r2SCAN+rVV10 gives La₄SiTe₃ in P2/c an elastic stiffness C11 of 98.8 GPa, an elastic stiffness C12 of 31.1 GPa, an elastic stiffness C13 of 47.0 GPa, an elastic stiffness C22 of 97.9 GPa, an elastic stiffness C23 of 45.4 GPa and an elastic stiffness C33 of 83.4 GPa. r2SCAN gives Ca2Pb in Pnma an elastic stiffness C44 of 19.5 GPa, an elastic stiffness C55 of 17.6 GPa and an elastic stiffness C66 of 27.6 GPa. r2SCAN+rVV10 predicts that AsS₃Y in Ama2 has an elastic stiffness C11 of 76.4 GPa, an elastic stiffness C12 of 18.7 GPa, an elastic stiffness C13 of 13.7 GPa, an elastic stiffness C22 of 42.2 GPa, an elastic stiffness C23 of 25.9 GPa and an elastic stiffness C33 of 21.5 GPa. r2SCAN predicts that IrMoPtTa in Pmmm has an elastic stiffness C44 of 194 GPa, an elastic stiffness C55 of 204 GPa and an elastic stiffness C66 of 249 GPa. r2SCAN+rVV10 gives C₇H₉ClN₄O₂ in P-1 an elastic stiffness C11 of 23.3 GPa, an elastic stiffness C12 of 11.2 GPa, an elastic stiffness C13 of 9.0 GPa, an elastic stiffness C22 of 19.0 GPa, an elastic stiffness C23 of 7.2 GPa and an elastic stiffness C33 of 34.9 GPa. r2SCAN+rVV10 predicts that ordered RbBr₀.₂Cl₀.₈ in C2/m has an elastic stiffness C11 of 24.6 GPa, an elastic stiffness C12 of 17.5 GPa, an elastic stiffness C13 of 11.5 GPa, an elastic stiffness C22 of 29.0 GPa, an elastic stiffness C23 of 7.3 GPa and an elastic stiffness C33 of 34.7 GPa. r2SCAN gives AsCuZr₂ in P2₁/m an elastic stiffness C11 of 265 GPa, an elastic stiffness C12 of 90.0 GPa, an elastic stiffness C13 of 85.7 GPa, an elastic stiffness C22 of 240 GPa, an elastic stiffness C23 of 108 GPa and an elastic stiffness C33 of 212 GPa. r2SCAN gives CoNTa₃ in P-1 an elastic stiffness C45 of 8.9 GPa, an elastic stiffness C46 of 2.5 GPa and an elastic stiffness C56 of -1.0 GPa. r2SCAN predicts that Co5Ni4 in I4/mmm has an elastic stiffness C11 of 412 GPa, an elastic stiffness C12 of 79.2 GPa, an elastic stiffness C13 of 182 GPa, an elastic stiffness C33 of 300 GPa, an elastic stiffness C44 of 154 GPa and an elastic stiffness C66 of 42.6 GPa. r2SCAN+rVV10 gives C₆H₅O₃PSn in Cc an elastic stiffness C46 of -6.1 GPa. r2SCAN predicts that vaterite-type BErO₃ in C2/c has an elastic stiffness C11 of 292 GPa, an elastic stiffness C12 of 104 GPa, an elastic stiffness C13 of 139 GPa, an elastic stiffness C22 of 289 GPa, an elastic stiffness C23 of 142 GPa and an elastic stiffness C33 of 361 GPa. r2SCAN gives HfVSn in P4/nmm (remark: elastically unstable) an elastic stiffness C11 of 123 GPa, an elastic stiffness C12 of 130 GPa, an elastic stiffness C13 of 86.7 GPa, an elastic stiffness C33 of 205 GPa, an elastic stiffness C44 of 68.0 GPa and an elastic stiffness C66 of 121 GPa. r2SCAN gives Ca₂MnN₂ in C2/m an elastic stiffness C44 of 39.5 GPa, an elastic stiffness C55 of 51.3 GPa, an elastic stiffness C66 of 47.5 GPa, an elastic stiffness C15 of 14.5 GPa, an elastic stiffness C25 of -1.9 GPa and an elastic stiffness C35 of 11.9 GPa. r2SCAN predicts that Ge₄IrLa₂Pd₃ in P-4m2 has an elastic stiffness C11 of 182 GPa, an elastic stiffness C12 of 71.0 GPa, an elastic stiffness C13 of 111 GPa, an elastic stiffness C33 of 170 GPa, an elastic stiffness C44 of 57.3 GPa and an elastic stiffness C66 of 11.3 GPa. r2SCAN+rVV10 predicts that MnSe₇Y₄ in Cm has an elastic stiffness C44 of 26.0 GPa, an elastic stiffness C55 of 23.8 GPa, an elastic stiffness C66 of 42.7 GPa, an elastic stiffness C15 of -1.8 GPa, an elastic stiffness C25 of 2.3 GPa and an elastic stiffness C35 of -2.6 GPa. r2SCAN+rVV10 gives ZrNbTe3 in C2/m an elastic stiffness C11 of 157 GPa, an elastic stiffness C12 of 50.5 GPa, an elastic stiffness C13 of 40.6 GPa, an elastic stiffness C22 of 145 GPa, an elastic stiffness C23 of 49.6 GPa and an elastic stiffness C33 of 137 GPa. r2SCAN gives BiCu₂O₂S₂Y in P4mm an elastic stiffness C11 of 189 GPa, an elastic stiffness C12 of 65.0 GPa, an elastic stiffness C13 of 65.1 GPa, an elastic stiffness C33 of 122 GPa, an elastic stiffness C44 of 32.9 GPa and an elastic stiffness C66 of 49.0 GPa. r2SCAN predicts that TaRu3 in Imm2 has an elastic stiffness C44 of 147 GPa, an elastic stiffness C55 of 134 GPa and an elastic stiffness C66 of 121 GPa. r2SCAN predicts that Ca2IrPtAl4 in Amm2 has an elastic stiffness C44 of 34.4 GPa, an elastic stiffness C55 of 36.4 GPa and an elastic stiffness C66 of 75.3 GPa. r2SCAN predicts that ordered HfVGe₀.₅Si₀.₅ in P4mm has an elastic stiffness C11 of 224 GPa, an elastic stiffness C12 of 179 GPa, an elastic stiffness C13 of 93.7 GPa, an elastic stiffness C33 of 338 GPa, an elastic stiffness C44 of 113 GPa and an elastic stiffness C66 of 167 GPa. r2SCAN+U and HSE06 predicts that Cr₂Ge₄MgO₁₂ in C2 has an elastic stiffness C11 of 183 GPa, an elastic stiffness C12 of 109 GPa, an elastic stiffness C13 of 119 GPa, an elastic stiffness C22 of 186 GPa, an elastic stiffness C23 of 54.8 GPa and an elastic stiffness C33 of 172 GPa. r2SCAN predicts that Ba₆CaSr₂ in P2₁/m has an elastic stiffness C11 of 20.9 GPa, an elastic stiffness C12 of 2.7 GPa, an elastic stiffness C13 of 8.9 GPa, an elastic stiffness C22 of 21.0 GPa, an elastic stiffness C23 of 2.1 GPa and an elastic stiffness C33 of 20.7 GPa. r2SCAN predicts that GaGeNSr₂ in P2₁/m has an elastic stiffness C44 of 32.9 GPa, an elastic stiffness C55 of 34.8 GPa, an elastic stiffness C66 of 34.5 GPa, an elastic stiffness C15 of 4.5 GPa, an elastic stiffness C25 of 2.1 GPa and an elastic stiffness C35 of 11.0 GPa. r2SCAN+U gives LaMnO₆Te in C2/c an elastic stiffness C44 of 58.5 GPa, an elastic stiffness C55 of 59.6 GPa, an elastic stiffness C66 of 51.9 GPa, an elastic stiffness C15 of 18.7 GPa, an elastic stiffness C25 of -28.3 GPa and an elastic stiffness C35 of -1.0 GPa.